Computed values

[r2SCAN] Cr5Te2Se6 (space group C2/m, No. 12): n(Cr 3d) per atom summed over filled states = 4.8, occupied Cr 3d band center relative to the Fermi level = -2.25 eV, n(Te 5s) per atom summed over filled states = 1.8, occupied Te 5s band center relative to the Fermi level = -11.07 eV, n(Te 5p) per atom summed over filled states = 4.4, occupied Te 5p band center relative to the Fermi level = -2.58 eV
[WC] LaAuSe2 (lanthanum gold selenide) (space group Pnnm, No. 58): wavenumber of the lowest-lying optical phonon at the Brillouin zone centre (negative if imaginary) = 11.73 cm⁻¹
[r2SCAN+rVV10] non-crystalline Ge-Te-As (39 at.% Te and 21 at.% As, balance Ge) (remark: a learned potential made the glass; this method failed its lab check; its conductivities tend to be low): Allen-Feldman thermal conductivity at 600 K = 0.168 W m⁻¹ K⁻¹
[HSE06+SOC] Ag2SnTeSe2 (space group Cmc21, No. 36): intrinsic a-axis thermopower at 600 K = -468 μV/K, intrinsic a-axis thermopower at 900 K = -324 μV/K, thermopower S (undoped, b direction, 600 K) = -360 μV/K, thermopower S (undoped, b direction, 900 K) = -240 μV/K, Seebeck tensor component S_cc at 600 K without doping = -394 μV/K, Seebeck tensor component S_cc at 900 K without doping = -254 μV/K
[r2SCAN] Ti3MoSi2 (titanium molybdenum silicide) (space group Cmmm, No. 65): DOS near E_F (about ±0.2 eV) = 0.801 states/eV per atom
[PBEsol] Hg2Cd2Se3Te (space group Pm, No. 6): wavenumber of the lowest-lying optical phonon at the Brillouin zone centre (negative if imaginary) = 20.73 cm⁻¹
[HSE06+SOC] In0.1875Al0.625Ga0.1875N/Al0.125Ga0.875N heterojunction, pseudomorphic on GaN(10−10) (remark: this method failed a lab check: barrier for holes): valence band offset E_v(In0.1875Al0.625Ga0.1875N) − E_v(Al0.125Ga0.875N) = -0.208 eV
[r2SCAN] Ca-Ag-Sn compound Ca2Ag2Sn (space group C2/c, No. 15): Ca 3d PDOS at E_F (states/eV/Ca atom) = 0.25, Ag 4d PDOS at E_F (states/eV/Ag atom) = 0.018, Sn 5s PDOS at E_F (states/eV/Sn atom) = 0.030, Sn 5p PDOS at E_F (states/eV/Sn atom) = 0.16
[HSE12s] HfZr4S3Se7 (space group P3m1, No. 156): calculated direct gap E_g,dir = 1.685 eV
[r2SCAN with HSE06 band edges] AlV3O9 (space group C2/c), interstitial H: luminescence band width at room temperature for capture of a hole by the defect with charge 0 = 0.67 eV
[r2SCAN+rVV10] Ta-Sn compound TaSn2 (space group I4/mcm, No. 140), neutral Sn antisite on the Ta site (SnTa), 24-atom cell: DOS near E_F (about ±0.4 eV) = 0.513 states/eV per atom
[PBEsol] GaBAs2 (space group P-4m2, No. 115), at 12 GPa: wavenumber of the lowest-lying optical phonon at the Brillouin zone centre (negative if imaginary) = 88.37 cm⁻¹, κ_l,avg (300 K) = 61.83 W m⁻¹ K⁻¹, lattice thermal conductivity perpendicular to the c axis at room temperature = 67.24 W m⁻¹ K⁻¹, phonon thermal conductivity along the c-axis at room temperature = 51.01 W m⁻¹ K⁻¹, κ_l,avg (300 K, no isotope scattering) = 64.33 W m⁻¹ K⁻¹
[PBEsol] Ir-Zn-Ga compound IrZnGa4 (space group I4/mcm, No. 140), neutral Zn antisite on the Ga site (ZnGa), 24-atom cell, from the pure elements: E_form = 0.37 eV
[r2SCAN] CsBaHg4 (space group P6/mmm): real part ε_1 of the complex permittivity for 633 nm light = 0.36, imaginary part of the dielectric function at 633 nm = 13
[r2SCAN+U shifted to the HSE06 gap] Li4FePdO6 (lithium iron palladium oxide) (space group C2, No. 5): refractive index (589 nm, 39° from c) = 2.17, refractive index n_b at 589 nm = 2.69, refractive index for 589 nm light polarised at an angle of 20° to the a-axis = 2.90
[r2SCAN+rVV10] HgAlTeBr (space group P3m1, No. 156): electron density-of-states effective mass = 1.3 m0, electron effective density of states (Nc) at room temperature = 3.5e+19 cm⁻³, energy of the next conduction band above the lowest one = 0.12 eV, m_h = 1.1 m0, m*_DOS,h = 1.6 m0, effective density of states at the valence band edge at room temperature = 5.2e+19 cm⁻³